DFT results

According to HSE, orthorhombic Au$_{2}$SrGeO$_{4}$ (I222) (uniaxial strain ∥ [010]: -2%) has a longest Au bond length in the first coordination shell of 2.058 angstrom and a strain averaged over the two transverse directions of 0.582 %.